{"compound": "CsLi2As", "space_group": "R-3m", "method": "MACE-MPA-0 (machine-learned potential)", "cell volume V (hexagonal axes, 12 atoms) [Å³]": 337.1}
{"compound": "Mg2Hg2S3Te", "space_group": "Cmmm", "method": "PBEsol+D3(BJ)", "cell volume V [Å³]": 327.0, "number of formula units Z": 2}
{"compound": "rock-salt sodium bromide", "method": "optB86b-vdW", "cell volume V [Å³]": 210.2, "number of atoms in the cell": 8, "volume per atom [Å³]": 26.28}
{"compound": "Fe3Ni2", "space_group": "C2/m", "method": "MEAM (force field)", "cell volume V [Å³]": 116.4, "number of formula units Z": 2}
{"compound": "V2O4F", "space_group": "Cm", "method": "r²SCAN+U+rVV10", "cell volume V [Å³]": 172.3, "number of atoms in the cell": 14}
{"compound": "PbThTe", "space_group": "P4/nmm", "method": "DFT-PBEsol", "cell volume V (6 atoms) [Å³]": 177.9, "volume per atom [Å³]": 29.65}
{"compound": "LaYAu", "space_group": "Pnma", "method": "DFT-PBEsol", "cell volume V (12 atoms) [Å³]": 332.0, "volume per atom [Å³]": 27.67}
{"compound": "MoTe", "space_group": "C2/m", "method": "r²SCAN+rVV10", "cell volume V [Å³]": 1265, "number of formula units Z": 24}
{"compound": "gupeiite (triiron silicide)", "method": "rVV10", "cell volume V [Å³]": 177.5, "number of atoms in the cell": 16}
{"compound": "tin(II) oxide", "space_group": "Pnma", "method": "r²SCAN+rVV10", "cell volume V [Å³]": 153.0, "number of formula units Z": 4}
{"compound": "coloradoite (mercury(II) telluride)", "method": "AM05", "cell volume V [Å³]": 282.2, "number of formula units Z": 4}
{"compound": "Sc2TiNbGe2", "space_group": "P-4m2", "method": "PET-OMAD-S (machine-learned potential)", "cell volume V [Å³]": 109.5, "number of atoms in the cell": 6}
{"compound": "B2 HoRh", "method": "r²SCAN+rVV10", "cell volume V [Å³]": 38.08, "number of formula units Z": 1}
{"compound": "Ca2Fe2O7", "space_group": "Fd-3m", "method": "r²SCAN+U", "cell volume V (88 atoms) [Å³]": 978.6}
{"compound": "BaCa3Sn2Sb4", "space_group": "C2", "method": "PET-MAD-S 1.6 (machine-learned potential)", "cell volume V (20 atoms) [Å³]": 625.0, "volume per atom [Å³]": 31.25}
{"compound": "Sc4Sn3O12", "space_group": "P-1", "method": "hybrid DFT (HSE06)", "cell volume V [Å³]": 219.5, "number of atoms in the cell": 19}
{"compound": "K2Pb2Si2O9", "space_group": "Cmcm", "method": "DFT (r2SCAN)", "cell volume V [Å³]": 880.8, "number of formula units Z": 4}
{"compound": "CsEu2F7", "space_group": "Fd-3m", "method": "r²SCAN+rVV10", "cell volume V (Z = 8) [Å³]": 1404, "volume per atom [Å³]": 17.55}
{"compound": "WMoO6", "space_group": "P-1", "method": "DFT (r2SCAN)", "cell volume V [Å³]": 428.2, "number of formula units Z": 4, "volume per atom [Å³]": 13.38}
{"compound": "TiRe", "space_group": "Pm-3m", "method": "PET-OMAD-S (machine-learned potential)", "cell volume V (Z = 1) [Å³]": 29.31}
{"compound": "C16H24Cl2N2O4", "space_group": "P-1", "method": "r²SCAN+rVV10", "cell volume V [Å³]": 402.2, "number of formula units Z": 1, "volume per atom [Å³]": 8.380}
{"compound": "ScAgAl", "space_group": "Amm2", "method": "DFT-PBEsol", "cell volume V [Å³]": 109.9, "number of formula units Z": 2}
{"compound": "InGa3Te10", "space_group": "Cm", "method": "PET-MAD-S 1.6+D3(BJ) (machine-learned potential)", "cell volume V [Å³]": 922.5, "number of atoms in the cell": 28}
{"compound": "1T-MoS2", "space_group": "P-3m1", "method": "r²SCAN+rVV10", "cell volume V [Å³]": 53.58, "number of atoms in the cell": 3}
{"compound": "VWN2", "space_group": "Amm2", "method": "DFT-PBEsol", "cell volume V (Z = 4) [Å³]": 148.5}
{"compound": "CoCu2", "space_group": "P-3m1", "method": "BLYP", "cell volume V (Z = 1) [Å³]": 36.24}
{"compound": "MgIrNiGa", "space_group": "I-4m2", "method": "DFT (r2SCAN)", "cell volume V [Å³]": 107.3, "number of atoms in the cell": 8}
{"compound": "CsRbCl2F2", "space_group": "I4mm", "method": "r²SCAN+rVV10", "cell volume V [Å³]": 312.0, "number of atoms in the cell": 12, "volume per atom [Å³]": 26.00}
{"compound": "Pt2MnAl", "space_group": "I4/mmm", "method": "DFT (r2SCAN)", "cell volume V [Å³]": 116.1, "number of formula units Z": 2}
{"compound": "Y2IrAuC", "space_group": "P4/mmm", "method": "PET-OMat-S (machine-learned potential)", "cell volume V [Å³]": 97.12, "number of atoms in the cell": 5}
{"compound": "Mg3CuO4", "space_group": "Pm-3m", "method": "DFT-PBEsol", "cell volume V [Å³]": 74.00, "number of formula units Z": 1}
{"compound": "Zr9C", "space_group": "P63/mmc", "method": "DFT (r2SCAN)", "cell volume V (40 atoms) [Å³]": 866.8}